Task: estimate the DD-RSH-CAM result for interstitial H in chalcopyrite AgInS2 (space group I-42d).
Answer: E(+/0) - E_VBM 2.04 eV and E_CBM - E(+/0) 0.02 eV

Task: estimate the r²SCAN with HSE06 band edges result for the point defect O_i in Y3LaO6 (space group C2, #5) (remark: further charges may be stable).
Answer: E(0/2-) - E_VBM 1.73 eV and E_CBM - E(0/2-) 3.46 eV

Task: estimate the DD-RSH-CAM result for interstitial H in Ag2Ti4O9 (space group C2/m).
Answer: E(+/0) - E_VBM 2.85 eV, E_CBM - E(+/0) 1.39 eV and E(0/-) - E_VBM 4.08 eV

Task: estimate the PBE0 result for B on Al's site next to C on N's site in wurtzite AlN (space group P63mc) (remark: B_Al–C_N(+5) has rearranged away from the named sites; B_Al–C_N(+5) may not be converged; B_Al–C_N(+3) has rearranged away from the named sites).
Answer: E(5+/3+) - E_VBM 0.87 eV

Q: What does HSE06 give for the point defect N_O in BaCaC2O6 (space group P321, #150) (6g (0.19, 0.51, 0.64)) (remark: further charges may be stable)?
A: The E(0/-) - E_VBM is 2.65 eV and the E_CBM - E(0/-) is 3.45 eV.

Q: What does r²SCAN+rVV10 with HSE06 band edges give for the point defect Li_Cd in Cd2MgTe3 (space group Cc, #9) (4a (0.0, 0.42, 0.0))?
A: The E(0/-) - E_VBM is 0.10 eV and the E_CBM - E(0/-) is 2.05 eV.

Q: What does HSE06 give for Al on B's site next to C on B's site in h-BN (space group P63/mmc)?
A: The E(+/0) - E_VBM is 3.88 eV, the E_CBM - E(+/0) is 1.67 eV, the E(0/-) - E_VBM is 4.77 eV and the E_CBM - E(0/-) is 0.78 eV.

Q: What does r²SCAN+rVV10 with HSE06 band edges give for the point defect Va_S in Zn4CdTe4S (space group Imm2, #44)?
A: The E(2+/0) - E_VBM is 0.41 eV, the E_CBM - E(2+/0) is 1.60 eV, the E(0/-) - E_VBM is 1.57 eV, the E_CBM - E(0/-) is 0.44 eV, the E(-/2-) - E_VBM is 1.63 eV and the E_CBM - E(-/2-) is 0.38 eV.

Q: What does r²SCAN+rVV10 with HSE06 band edges give for Se vacancy in CdSe (space group P63mc) (site 2b at 1/3 2/3 0.44) (remark: further charges may be stable)?
A: The E(2+/0) - E_VBM is 0.85 eV and the E_CBM - E(2+/0) is 0.71 eV.

Task: estimate the HSE06 result for interstitial Zr in Hf3ZrO8 (space group I-42m) (remark: further charges may be stable).
Answer: E(+/0) - E_VBM 4.57 eV and E_CBM - E(+/0) 1.61 eV

Task: estimate the r²SCAN with HSE06 band edges result for the point defect F_O in TaAlO4 (space group C2/m, #12) (site multiplicity 4, Wyckoff letter i, coordinates 0.14, 0, 0.03).
Answer: E(+/0) - E_VBM 4.82 eV and E_CBM - E(+/0) 0.93 eV

Q: What does r²SCAN with HSE06 band edges give for the point defect Li_Zn in ZnCa5O6 (space group C2/m, #12) (remark: further charges may be stable)?
A: The E(0/-) - E_VBM is 0.84 eV and the E_CBM - E(0/-) is 4.30 eV.

Task: estimate the r²SCAN with HSE06 band edges result for interstitial B in PKU-5 (Al4B6O15) (remark: further charges may be stable).
Answer: E(0/-) - E_VBM 4.81 eV and E_CBM - E(0/-) 2.95 eV

Q: What does HSE06 give for the point defect K_Ba in NbGaBa2O6 (space group Fm-3m, #225) (remark: further charges may be stable)?
A: The E(+/-) - E_VBM is 0.39 eV and the E_CBM - E(+/-) is 4.42 eV.

Task: estimate the HSE06 result for the point defect Va_Ga in Ga2Ag2Te3Se (space group C2, #5) (remark: further charges may be stable).
Answer: E(-/2-) - E_VBM 0.46 eV, E_CBM - E(-/2-) 0.80 eV, E(2-/3-) - E_VBM 0.93 eV and E_CBM - E(2-/3-) 0.33 eV

Q: What does r²SCAN with HSE06 band edges give for N on O's site in Y2(CO3)3 (space group I213) (site 24c at 0.0 0.37 0.27)?
A: The E(0/-) - E_VBM is 3.21 eV and the E_CBM - E(0/-) is 4.52 eV.